Mg1 O4 Sr1 V1 (space group I4mm)
functional: DFT (r2SCAN)
remark: another spin order may be lower
magnetic moment: 1.00 μB/formula unit

YMg14Zr (space group P-6m2)
functional: DFT (r2SCAN)
total magnetic moment: 1.53 μB per formula unit

Ga2 I1 La2 (space group P63/mmc)
functional: r2SCAN+rVV10
total magnetic moment per formula unit: 0.00 μB

Hf2 In1 N1 (space group P63/mmc)
functional: DFT (LDA)
net magnetic moment: 0.00 μB per formula unit

orthorhombic lutetium orthoaluminate
functional: DFT (r2SCAN)
total magnetic moment: 0.00 μB per formula unit

Na2 S4 W1 (space group I-42m)
functional: r2SCAN+rVV10
net magnetic moment: 0.00 μB/formula unit

cubic perovskite AgMgF3 (space group Pm-3m)
functional: DFT (r2SCAN)
magnetic moment: 0.00 μB per formula unit

FeAl2Si2 (space group C2/m)
functional: DFT (r2SCAN)
net moment per formula unit: 0.00 μB

Ge6 Ir4 Mn1 (space group I-42m)
functional: DFT (PBEsol)
remark: not the ground state
total spin moment: 4.60 μB/formula unit

rock-salt beryllium telluride
functional: DFT (r2SCAN)
total magnetic moment per formula unit: 0.00 μB

Pb1 Ti2 W1 (space group P4/nmm)
functional: DFT (PBEsol)
total magnetic moment per formula unit: 0.00 μB

C40 TaSi2 (space group P6222)
functional: DFT (r2SCAN)
total magnetic moment per formula unit: 0.00 μB

LuNi4In (space group F-43m)
functional: DFT (PBE)
magnetic moment: 0.00 μB per formula unit

FeCo2Ga3 (space group P4/mmm)
functional: AM05
magnetic moment: 0.21 μB per formula unit

Mn6IrFeN2 (space group Fm-3m)
functional: DFT (PBE)
remark: another spin order may be lower
magnetic moment: 4.91 μB/formula unit

Ca2Mg2As2Se (space group R-3m)
functional: DFT (r2SCAN)
total magnetic moment: 0.00 μB per formula unit